Simulation summary

Formula	Symmetry	Method	Volume [Å^3/atom]
RbCu2VSe2S2	Ama2	r2SCAN	24.1